DFT results

Mg2CaSbAs (space group #156)
functional: r2SCAN+rVV10
F_vib including zero-point energy at 50 K: 32 meV/atom
F_vib including zero-point energy at 100 K: 28 meV/atom
F_vib including zero-point energy at 200 K: 10 meV/atom
F_vib including zero-point energy at 298 K: -19 meV/atom
F_vib including zero-point energy at 600 K: -151 meV/atom
F_vib including zero-point energy at 1000 K: -385 meV/atom

PrK2Br5 (space group #62)
functional: r2SCAN+rVV10
F_vib including zero-point energy at 50 K: 17 meV/atom
F_vib including zero-point energy at 100 K: 10 meV/atom
F_vib including zero-point energy at 200 K: -21 meV/atom
F_vib including zero-point energy at 298 K: -62 meV/atom
F_vib including zero-point energy at 600 K: -235 meV/atom
F_vib including zero-point energy at 1000 K: -525 meV/atom

In4MnMgSe8 (space group #160)
functional: r2SCAN+rVV10
F_vib including zero-point energy at 50 K: 25 meV/atom
F_vib including zero-point energy at 100 K: 19 meV/atom
F_vib including zero-point energy at 200 K: -4 meV/atom
F_vib including zero-point energy at 298 K: -39 meV/atom
F_vib including zero-point energy at 600 K: -190 meV/atom
F_vib including zero-point energy at 1000 K: -450 meV/atom

Ga2AlSb3 (space group I-4m2)
functional: r2SCAN+rVV10
F_vib including zero-point energy at 50 K: 30 meV/atom
F_vib including zero-point energy at 100 K: 24 meV/atom
F_vib including zero-point energy at 298 K: -30 meV/atom
F_vib including zero-point energy at 600 K: -173 meV/atom
F_vib including zero-point energy at 1000 K: -422 meV/atom

Rb2Zn3S4 (space group Ibam)
functional: r2SCAN
F_vib including zero-point energy at 50 K: 30 meV/atom
F_vib including zero-point energy at 100 K: 25 meV/atom
F_vib including zero-point energy at 200 K: 3 meV/atom
F_vib including zero-point energy at 298 K: -30 meV/atom
F_vib including zero-point energy at 600 K: -172 meV/atom
F_vib including zero-point energy at 1000 K: -421 meV/atom

Zn2CaP2 (space group #164)
functional: r2SCAN
F_vib including zero-point energy at 50 K: 36 meV/atom
F_vib including zero-point energy at 100 K: 34 meV/atom
F_vib including zero-point energy at 200 K: 18 meV/atom
F_vib including zero-point energy at 298 K: -8 meV/atom
F_vib including zero-point energy at 600 K: -131 meV/atom
F_vib including zero-point energy at 1000 K: -352 meV/atom

RuCo (space group #51)
functional: r2SCAN
F_vib including zero-point energy at 50 K: 36 meV/atom
F_vib including zero-point energy at 100 K: 34 meV/atom
F_vib including zero-point energy at 200 K: 20 meV/atom
F_vib including zero-point energy at 298 K: -5 meV/atom
F_vib including zero-point energy at 600 K: -123 meV/atom
F_vib including zero-point energy at 1000 K: -338 meV/atom

β-CaB4O7
functional: r2SCAN
F_vib including zero-point energy at 50 K: 122 meV/atom
F_vib including zero-point energy at 100 K: 121 meV/atom
F_vib including zero-point energy at 200 K: 118 meV/atom
F_vib including zero-point energy at 298 K: 110 meV/atom
F_vib including zero-point energy at 600 K: 62 meV/atom
F_vib including zero-point energy at 1000 K: -50 meV/atom